crystal & space group & system & theory & theoretical min. direct gap [eV] \\
\hline
SnCdSiO$_5$ & C2/c & at a pressure of 16 GPa & M06-2X & 8.446 \\